First-principles data

r²SCAN predicts that SnPb3Ge4 in I-42m has a cell volume of 497.8 Å³ and a number of atoms in the cell of 16.

r²SCAN gives CsNaO in Cmcm a cell volume V (Z = 4) of 305.6 Å³.

r²SCAN+rVV10 gives orthorhombic I6 Mn1 V1 in Fdd2, orthorhombic a unit cell volume of 2220 Å³, a number of formula units Z of 8 and a volume per atom of 34.68 Å³.

GGA-PBE predicts that hexagonal Al1 Ga1 In2 P4 Sn8 in P6̄m2, hexagonal has a unit-cell volume of 396.2 Å³ and a number of atoms in the cell of 16.

MACE-MPA-0 (machine-learned potential) predicts that V2MoFe in Fm-3m has a unit cell volume (Z = 4) of 212.0 Å³ and a volume per atom of 13.25 Å³.

PET-OMAD-S (machine-learned potential) predicts that InNiBi in F-43m has a unit cell volume of 255.1 Å³, a number of atoms in the cell of 12 and a volume per atom of 21.26 Å³.

r²SCAN gives tetragonal Ge2 Sn1 Sr2 in P4/mbm, tetragonal a cell volume V (10 atoms) of 277.6 Å³.

r²SCAN predicts that hexagonal Sn3 Th5 in P6₃/mcm, hexagonal has a cell volume V (Z = 2) of 500.6 Å³ and a volume per atom of 31.29 Å³.

r²SCAN+D3(BJ) predicts that orthorhombic Hg2 S3 Zn1 in Cmc2₁, orthorhombic has a volume of the unit cell (24 atoms) of 558.0 Å³.

r²SCAN gives Ni2In-type strontium fluoride a cell volume of 83.88 Å³ and a number of formula units Z of 2.

r²SCAN+rVV10 gives orthorhombic Cl1 I1 O2 Tl2 in Pmm2, orthorhombic a cell volume V of 140.3 Å³, a number of formula units Z of 1 and a volume per atom of 23.39 Å³.

GGA-PBE gives hexagonal N2 W1 Zr1 in P6̄m2, hexagonal a conventional cell volume of 51.67 Å³, a number of atoms in the cell of 4 and a volume per atom of 12.92 Å³.

GGA-PBEsol predicts that SrSn3Te3Se in Amm2 has a volume of the conventional unit cell (Z = 2) of 500.4 Å³.

rVV10 gives monoclinic Ga1 In1 Te3 in P2₁/m, monoclinic a unit cell volume (10 atoms) of 347.3 Å³ and a volume per atom of 34.73 Å³.

r²SCAN gives ZrOsSi in Pnma a conventional cell volume (12 atoms) of 194.3 Å³.

PET-MAD-S 1.6 (machine-learned potential) gives tetragonal Hg3 Mg1 Pb2 S6 in P4/mmm, tetragonal a volume of the unit cell of 272.9 Å³, a number of formula units Z of 1 and a volume per atom of 22.74 Å³.